Calculations on Zr6Ge2Si (No. 189) with r2SCAN yield a width of hyperbolic range of 0.00 eV and a mean interband ε2 from 800 to 2500 nm of 29.

With r2SCAN+rVV10, we obtain for MgGaAlTe4 (I-4) a volume of 32.1 Å³ per atom.

Calculations on Nb_Y in amorphous O0.6Y0.4 with HSE06 (remark: this method missed its lab check; a learned potential made the glass; only 3 of 6 sites gave a value) yield a standard deviation over sites of the vertical level above valence band (charge +1 to 0) of 0.28 eV.

With HSE06, we obtain for the rubidium hafnium oxide Rb2HfO3 (No. 63) a theoretical band gap of 5.05 eV.

With r2SCAN, we obtain for the 99Ru nuclear gamma resonance (NGR) spectrum of Gd6RuSi2S14 (No. 143) an isomer shift against Ru metal (Ru) of -0.73 mm/s, a quadrupole coupling (Ru) of -0.03 mm/s, a field gradient Vzz (Ru) of -0.34 ×10²¹ V/m² and a field gradient's asymmetry (Ru) of 0.08.

With r2SCAN, we obtain for the Ca-Ga-Al compound CaGaAl (No. 186) a field gradient Vzz (Ca) of 0.10 ×10²¹ V/m², a field gradient's asymmetry (Ca) of 0.00, a quadrupole coupling size (Ca) of 0.100 MHz, a highest NQR line (Ca) of 0.021 MHz, a field gradient Vzz (Ga) of 4.05 ×10²¹ V/m² and a field gradient's asymmetry (Ga) of 0.00.

With r2SCAN, we obtain for the scandium iridium indium silicide Sc3IrIn3Si2 (No. 189) a plasma frequency of 2.84 eV, a rms Fermi velocity of 4.77 ×10⁵ m/s, a resistivity times mean free path of 30.0 ×10⁻¹⁶ Ω m², a lowest plasma frequency of 2.78 eV, a highest plasma frequency of 2.96 eV and a resistivity times mean free path along best axis of 23.3 ×10⁻¹⁶ Ω m².

With r2SCAN + SOC, we obtain for the lanthanum gold oxide LaAuO (No. 129) (remark: The undoped crystal's own electrons and holes change the coefficient by 10 μV/K or more up to 10¹⁹ per cm³ at 600 K and up to 10²⁰ at 900 K, and the second set's often at heavier doping and lower temperature too. Those values, of which some even have their sign reversed, hang on the gap, and on giving electrons and holes the same relaxation time. r2SCAN usually makes a gap too narrow. HSE06 gives these bands a gap of 0.34 eV) a undoped Seebeck coefficient (a, 300 K) of -778 μV/K, a undoped Seebeck coefficient (a, 600 K) of -419 μV/K, a undoped Seebeck coefficient (a, 900 K) of -272 μV/K, a undoped Seebeck coefficient (c, 300 K) of 889 μV/K, a undoped Seebeck coefficient (c, 600 K) of 529 μV/K and a undoped Seebeck coefficient (c, 900 K) of 408 μV/K.

With r2SCAN, we obtain for Li2BiPuS4 (P2/m) a hole mass (at 14° from c) of 18 m_e, a hole mass (along b) of 45 m_e and a hole mass (at 14° from the normal to the bc plane) of 50 m_e.

With r2SCAN+rVV10 shifted to the HSE06 gap, we obtain for Ba5Al2S8 (Cmce) a refractive index at long wavelengths of 2.18, an electronic permittivity of 4.76, a refractive index at 589 nm of 2.26, a birefringence at long wavelengths of 0.016, a birefringence at 589 nm of 0.018 and a Abbe number of 21.

With HSE06, we obtain for Be_i migration in zinc blende cadmium telluride (q=+2) (remark: this method missed its lab check) a migration barrier (in all three dimensions) of 0.78 eV.

Calculations on the palladium vanadium selenide PdVSe4 (No. 8) with r2SCAN + SOC yield an orbital moments (spins along b, V) of -0.020 μB.